Zr4GaC2 (Cmcm) / r2SCAN meta-GGA / isochoric heat capacity (50 K) 25.9 J/(mol K) / isochoric heat capacity (100 K) 76.3 J/(mol K) / isochoric heat capacity (200 K) 126.7 J/(mol K) / isochoric heat capacity (298 K) 148.4 J/(mol K) / isochoric heat capacity (600 K) 167.3 J/(mol K) / isochoric heat capacity (1000 K) 171.5 J/(mol K)
TiIrSi (Pnma) / r2SCAN meta-GGA / isochoric heat capacity (50 K) 14.7 J/(mol K) / isochoric heat capacity (100 K) 36.3 J/(mol K) / isochoric heat capacity (200 K) 58.2 J/(mol K) / isochoric heat capacity (298 K) 66.0 J/(mol K) / isochoric heat capacity (600 K) 72.3 J/(mol K) / isochoric heat capacity (1000 K) 73.8 J/(mol K)
molysite (FeCl3) / r²SCAN+U+rVV10 / isochoric heat capacity (50 K) 25.6 J/(mol K) / isochoric heat capacity (100 K) 57.6 J/(mol K) / isochoric heat capacity (200 K) 84.4 J/(mol K) / isochoric heat capacity (298 K) 92.0 J/(mol K) / isochoric heat capacity (600 K) 97.6 J/(mol K) / isochoric heat capacity (1000 K) 99.2 J/(mol K); vs observed: heat capacity = 96.65 J/(mol K) (298 K)
Cs2Sn3Sb2S10 (P21/c) / r²SCAN+rVV10 / isochoric heat capacity (50 K) 150 J/(mol K) / isochoric heat capacity (100 K) 258 J/(mol K) / isochoric heat capacity (200 K) 359 J/(mol K) / isochoric heat capacity (298 K) 391 J/(mol K) / isochoric heat capacity (600 K) 415 J/(mol K) / isochoric heat capacity (1000 K) 422 J/(mol K)
ZnAl2Te4 (I-4) / r²SCAN+rVV10 / isochoric heat capacity (50 K) 69.3 J/(mol K) / isochoric heat capacity (100 K) 114.8 J/(mol K) / isochoric heat capacity (200 K) 151.9 J/(mol K) / isochoric heat capacity (298 K) 163.1 J/(mol K) / isochoric heat capacity (600 K) 171.5 J/(mol K) / isochoric heat capacity (1000 K) 173.6 J/(mol K)
Ir2TiAl (I4/mmm) / r2SCAN meta-GGA / isochoric heat capacity (50 K) 23.6 J/(mol K) / isochoric heat capacity (100 K) 54.8 J/(mol K) / isochoric heat capacity (200 K) 82.4 J/(mol K) / isochoric heat capacity (298 K) 91.2 J/(mol K) / isochoric heat capacity (600 K) 97.6 J/(mol K) / isochoric heat capacity (1000 K) 98.8 J/(mol K)
CrB-type ScSi (Cmcm) / r2SCAN meta-GGA / isochoric heat capacity (50 K) 4.4 J/(mol K) / isochoric heat capacity (100 K) 19.6 J/(mol K) / isochoric heat capacity (200 K) 37.6 J/(mol K) / isochoric heat capacity (298 K) 43.6 J/(mol K) / isochoric heat capacity (600 K) 48.2 J/(mol K) / isochoric heat capacity (1000 K) 49.2 J/(mol K)
stannite-type Cu2MgSnSe4 / r2SCAN meta-GGA / isochoric heat capacity (50 K) 72.8 J/(mol K) / isochoric heat capacity (100 K) 135.2 J/(mol K) / isochoric heat capacity (200 K) 178.4 J/(mol K) / isochoric heat capacity (298 K) 189.6 J/(mol K) / isochoric heat capacity (600 K) 196.8 J/(mol K) / isochoric heat capacity (1000 K) 198.4 J/(mol K)
Sr3In2P4 (Pnnm) / r²SCAN+rVV10 / isochoric heat capacity (50 K) 69.3 J/(mol K) / isochoric heat capacity (100 K) 140.4 J/(mol K) / isochoric heat capacity (200 K) 194.4 J/(mol K) / isochoric heat capacity (298 K) 209.7 J/(mol K) / isochoric heat capacity (600 K) 220.5 J/(mol K) / isochoric heat capacity (1000 K) 223.2 J/(mol K)
chalcopyrite ZnGeP2 (I-42d) / r2SCAN meta-GGA / isochoric heat capacity (50 K) 19.2 J/(mol K) / isochoric heat capacity (100 K) 44.4 J/(mol K) / isochoric heat capacity (200 K) 75.6 J/(mol K) / isochoric heat capacity (298 K) 87.2 J/(mol K) / isochoric heat capacity (600 K) 96.4 J/(mol K) / isochoric heat capacity (1000 K) 98.4 J/(mol K); vs observed: heat capacity = 78.4 J/(mol K) (single crystal)
SnGeVO6 (P42nm) / r²SCAN+U / isochoric heat capacity (50 K) 12.6 J/(mol K) / isochoric heat capacity (100 K) 49.5 J/(mol K) / isochoric heat capacity (200 K) 118.8 J/(mol K) / isochoric heat capacity (298 K) 160.2 J/(mol K) / isochoric heat capacity (600 K) 204.3 J/(mol K) / isochoric heat capacity (1000 K) 216.9 J/(mol K)
MgTaNbO6 (P21212) / r2SCAN meta-GGA / isochoric heat capacity (50 K) 18.0 J/(mol K) / isochoric heat capacity (100 K) 59.4 J/(mol K) / isochoric heat capacity (200 K) 127.8 J/(mol K) / isochoric heat capacity (298 K) 164.7 J/(mol K) / isochoric heat capacity (600 K) 205.2 J/(mol K) / isochoric heat capacity (1000 K) 216.9 J/(mol K)
BaTi6O13 (P-1) / r2SCAN meta-GGA / isochoric heat capacity (50 K) 44 J/(mol K) / isochoric heat capacity (100 K) 134 J/(mol K) / isochoric heat capacity (200 K) 288 J/(mol K) / isochoric heat capacity (298 K) 372 J/(mol K) / isochoric heat capacity (600 K) 460 J/(mol K) / isochoric heat capacity (1000 K) 484 J/(mol K)
Zn2InCr3S8 (R-3m) / r2SCAN meta-GGA / isochoric heat capacity (50 K) 56 J/(mol K) / isochoric heat capacity (100 K) 157 J/(mol K) / isochoric heat capacity (200 K) 272 J/(mol K) / isochoric heat capacity (298 K) 311 J/(mol K) / isochoric heat capacity (600 K) 339 J/(mol K) / isochoric heat capacity (1000 K) 346 J/(mol K)
Zn4MnS5 (P3m1) / r2SCAN meta-GGA / isochoric heat capacity (50 K) 60 J/(mol K) / isochoric heat capacity (100 K) 129 J/(mol K) / isochoric heat capacity (200 K) 202 J/(mol K) / isochoric heat capacity (298 K) 225 J/(mol K) / isochoric heat capacity (600 K) 243 J/(mol K) / isochoric heat capacity (1000 K) 247 J/(mol K)
NiCrO4 (Cmcm) / r²SCAN+U / isochoric heat capacity (50 K) 12.0 J/(mol K) / isochoric heat capacity (100 K) 42.6 J/(mol K) / isochoric heat capacity (200 K) 85.2 J/(mol K) / isochoric heat capacity (298 K) 106.8 J/(mol K) / isochoric heat capacity (600 K) 134.4 J/(mol K) / isochoric heat capacity (1000 K) 143.4 J/(mol K)
Cd2Br3F (C2/m) / r²SCAN+rVV10 / isochoric heat capacity (50 K) 66.0 J/(mol K) / isochoric heat capacity (100 K) 110.4 J/(mol K) / isochoric heat capacity (200 K) 136.8 J/(mol K) / isochoric heat capacity (298 K) 143.4 J/(mol K) / isochoric heat capacity (600 K) 148.2 J/(mol K) / isochoric heat capacity (1000 K) 148.8 J/(mol K)
Na3Y3(BO3)4 (P63mc) / r2SCAN meta-GGA / isochoric heat capacity (50 K) 62 J/(mol K) / isochoric heat capacity (100 K) 176 J/(mol K) / isochoric heat capacity (200 K) 304 J/(mol K) / isochoric heat capacity (298 K) 374 J/(mol K) / isochoric heat capacity (600 K) 475 J/(mol K) / isochoric heat capacity (1000 K) 517 J/(mol K)
Sr3Cu2Fe2O5Se2 (I4/mmm) / r2SCAN meta-GGA / isochoric heat capacity (50 K) 90 J/(mol K) / isochoric heat capacity (100 K) 185 J/(mol K) / isochoric heat capacity (200 K) 273 J/(mol K) / isochoric heat capacity (298 K) 308 J/(mol K) / isochoric heat capacity (600 K) 337 J/(mol K) / isochoric heat capacity (1000 K) 344 J/(mol K)
NaBa4Sb3O12 (Im-3m) / r2SCAN meta-GGA / isochoric heat capacity (50 K) 88 J/(mol K) / isochoric heat capacity (100 K) 210 J/(mol K) / isochoric heat capacity (200 K) 346 J/(mol K) / isochoric heat capacity (298 K) 408 J/(mol K) / isochoric heat capacity (600 K) 470 J/(mol K) / isochoric heat capacity (1000 K) 488 J/(mol K)
double perovskite Sr2TmRuO6 / r2SCAN meta-GGA / isochoric heat capacity (50 K) 41 J/(mol K) / isochoric heat capacity (100 K) 99 J/(mol K) / isochoric heat capacity (200 K) 169 J/(mol K) / isochoric heat capacity (298 K) 202 J/(mol K) / isochoric heat capacity (600 K) 235 J/(mol K) / isochoric heat capacity (1000 K) 244 J/(mol K)
RbCr(SO4)2 (P-3) / r²SCAN+U / isochoric heat capacity (50 K) 42 J/(mol K) / isochoric heat capacity (100 K) 90 J/(mol K) / isochoric heat capacity (200 K) 154 J/(mol K) / isochoric heat capacity (298 K) 194 J/(mol K) / isochoric heat capacity (600 K) 257 J/(mol K) / isochoric heat capacity (1000 K) 281 J/(mol K)
CdSeO3 (Pnma) / r2SCAN meta-GGA / isochoric heat capacity (50 K) 23.5 J/(mol K) / isochoric heat capacity (100 K) 51.5 J/(mol K) / isochoric heat capacity (200 K) 82.0 J/(mol K) / isochoric heat capacity (298 K) 98.5 J/(mol K) / isochoric heat capacity (600 K) 116.0 J/(mol K) / isochoric heat capacity (1000 K) 121.5 J/(mol K)
ordered LiTa0.5Nb0.5O2 (P-6m2) / r2SCAN meta-GGA / isochoric heat capacity (50 K) 4.4 J/(mol K) / isochoric heat capacity (100 K) 20.4 J/(mol K) / isochoric heat capacity (200 K) 55.6 J/(mol K) / isochoric heat capacity (298 K) 74.4 J/(mol K) / isochoric heat capacity (600 K) 92.4 J/(mol K) / isochoric heat capacity (1000 K) 96.8 J/(mol K)
IrF4 (Fdd2) / r2SCAN meta-GGA / isochoric heat capacity (50 K) 21.5 J/(mol K) / isochoric heat capacity (100 K) 49.5 J/(mol K) / isochoric heat capacity (200 K) 83.0 J/(mol K) / isochoric heat capacity (298 K) 100.0 J/(mol K) / isochoric heat capacity (600 K) 117.0 J/(mol K) / isochoric heat capacity (1000 K) 122.0 J/(mol K)
Ag2MgSiS4 (I-4) / r2SCAN meta-GGA / isochoric heat capacity (50 K) 58.4 J/(mol K) / isochoric heat capacity (100 K) 104.0 J/(mol K) / isochoric heat capacity (200 K) 155.2 J/(mol K) / isochoric heat capacity (298 K) 175.2 J/(mol K) / isochoric heat capacity (600 K) 192.8 J/(mol K) / isochoric heat capacity (1000 K) 196.8 J/(mol K)
Na2S2O6·2H2O (Pnma) / r2SCAN meta-GGA / isochoric heat capacity (50 K) 54 J/(mol K) / isochoric heat capacity (100 K) 122 J/(mol K) / isochoric heat capacity (200 K) 200 J/(mol K) / isochoric heat capacity (298 K) 245 J/(mol K) / isochoric heat capacity (600 K) 314 J/(mol K) / isochoric heat capacity (1000 K) 347 J/(mol K)
K2Cu(CO3)2 (Fdd2) / r2SCAN meta-GGA / isochoric heat capacity (50 K) 52 J/(mol K) / isochoric heat capacity (100 K) 106 J/(mol K) / isochoric heat capacity (200 K) 155 J/(mol K) / isochoric heat capacity (298 K) 184 J/(mol K) / isochoric heat capacity (600 K) 232 J/(mol K) / isochoric heat capacity (1000 K) 255 J/(mol K)
YPd3S4 (Pm-3n) / r2SCAN meta-GGA / isochoric heat capacity (50 K) 56.0 J/(mol K) / isochoric heat capacity (100 K) 112.0 J/(mol K) / isochoric heat capacity (200 K) 164.8 J/(mol K) / isochoric heat capacity (298 K) 182.4 J/(mol K) / isochoric heat capacity (600 K) 195.2 J/(mol K) / isochoric heat capacity (1000 K) 197.6 J/(mol K)
chopinite Mg3(PO4)2 (P21/c) / r2SCAN meta-GGA / isochoric heat capacity (50 K) 16 J/(mol K) / isochoric heat capacity (100 K) 68 J/(mol K) / isochoric heat capacity (200 K) 156 J/(mol K) / isochoric heat capacity (298 K) 209 J/(mol K) / isochoric heat capacity (600 K) 281 J/(mol K) / isochoric heat capacity (1000 K) 307 J/(mol K); vs observed: heat capacity = 213.47 J/(mol K) (298 K)
A-type Eu2O3 (P-3m1) / r2SCAN meta-GGA / isochoric heat capacity (50 K) 22.5 J/(mol K) / isochoric heat capacity (100 K) 53.0 J/(mol K) / isochoric heat capacity (200 K) 90.5 J/(mol K) / isochoric heat capacity (298 K) 106.5 J/(mol K) / isochoric heat capacity (600 K) 119.5 J/(mol K) / isochoric heat capacity (1000 K) 123.0 J/(mol K); vs observed: Eu2O3 (cubic, Ia-3): heat capacity = 124.67 J/(mol K)
AgCuIn2S4 (I-42m) / r2SCAN meta-GGA / isochoric heat capacity (50 K) 68.0 J/(mol K) / isochoric heat capacity (100 K) 118.4 J/(mol K) / isochoric heat capacity (200 K) 168.0 J/(mol K) / isochoric heat capacity (298 K) 184.0 J/(mol K) / isochoric heat capacity (600 K) 195.2 J/(mol K) / isochoric heat capacity (1000 K) 198.4 J/(mol K)